With time-dependent r²SCAN, we obtain for Cd5Al2Te8 in I-4m2 a main peak of electron energy loss by TDDFT of 14.0 eV.